Computed values

Q: What does DFT-PBE give for Au3Bi2Ga3 [#25]?
A: The volume of the unit cell is 199.9 Å³, the number of formula units Z is 1 and the volume per atom is 24.99 Å³.

Task: estimate the DFT-PBEsol result for Al5Au4MgSm [#119].
Answer: unit cell volume 422.4 Å³, number of atoms in the cell 22 and volume per atom 19.20 Å³

Q: What does DFT-r2SCAN give for Cl2O8Se3Sr3 [#62]?
A: The volume of the conventional unit cell is 1121 Å³ and the number of atoms in the cell is 64.

Q: What does DFT-PBEsol give for VWMo2Si8 [Cmm2]?
A: The volume of the unit cell (Z = 2) is 314.9 Å³.

Q: What does DFT-r2SCAN give for NbO [#221]?
A: The unit cell volume (6 atoms) is 75.00 Å³.

Task: estimate the PET-OMat-S+D3(BJ) (machine-learned potential) result for O6Pb2SnTi [#87].
Answer: volume of the conventional unit cell (20 atoms) 259.6 Å³ and volume per atom 12.98 Å³

Q: What does DFT-PBE give for CInTi2 MAX phase?
A: The conventional cell volume (Z = 2) is 121.3 Å³ and the volume per atom is 15.16 Å³.

Task: estimate the DFT-r2SCAN result for O6PbSbTi [#163].
Answer: unit cell volume 233.6 Å³ and number of atoms in the cell 18

Q: What does HSE12s give for Al3GaS3Se3 [#146]?
A: The unit cell volume (hexagonal axes, 30 atoms) is 561.9 Å³.

Q: What does MACE-MPA-0 (machine-learned potential) give for NiRu7 [P-6m2]?
A: The unit cell volume is 108.2 Å³ and the number of formula units Z is 1.

Task: estimate the DFT-HSE06 result for MoPtRhTa [#47].
Answer: unit cell volume 60.52 Å³ and number of formula units Z 1

Task: estimate the revPBE0 result for AsB2Sb [#160].
Answer: volume of the unit cell (hexagonal axes) 381.2 Å³, number of atoms in the cell 24 and volume per atom 15.88 Å³

Task: estimate the PET-MAD-S 1.6 (machine-learned potential) result for AlN2Sc [#187].
Answer: cell volume V 46.82 Å³, number of formula units Z 1 and volume per atom 11.70 Å³

Task: estimate the DFT (LDA) result for CsRbOsO4 [I-4].
Answer: unit-cell volume (14 atoms) 336.6 Å³

Q: What does DFT-r2SCAN give for BaO6SSe [#4]?
A: The unit cell volume is 312.1 Å³ and the number of atoms in the cell is 18.

Task: estimate the DFT-PBEsol result for O8Si3Sn [#5].
Answer: unit cell volume 373.5 Å³ and number of formula units Z 2

Task: estimate the SevenNet-0+D3(BJ) (machine-learned potential) result for Ca2NbO6Sc [#123].
Answer: volume of the conventional unit cell 130.7 Å³ and number of atoms in the cell 10

Q: What does vdW-DF-cx give for Na2CdSnS4 [C2] (remark: it relaxed far from the starting structure)?
A: The unit cell volume (Z = 2) is 374.1 Å³.

Q: What does DFT-r2SCAN give for alpha-KNO3 [#62]?
A: The volume of the unit cell (Z = 4) is 310.4 Å³.

Task: estimate the DFT-PBE result for TiNbSi4 [Amm2].
Answer: volume of the unit cell 176.1 Å³ and number of atoms in the cell 12

Q: What does DFT (LDA) give for antifluorite GeMg2 [#225]?
A: The volume of the unit cell is 248.8 Å³, the number of atoms in the cell is 12 and the volume per atom is 20.73 Å³.

Task: estimate the DFT-PBE result for BiPSe4 [#63].
Answer: unit-cell volume (24 atoms) 806.1 Å³

Q: What does PET-MAD-S 1.6 (machine-learned potential) give for InIrF6 [R-3]?
A: The conventional cell volume (hexagonal axes, 24 atoms) is 314.8 Å³.

Task: estimate the DFT-PBE result for InO3Sc [#8].
Answer: unit cell volume 260.5 Å³ and number of formula units Z 4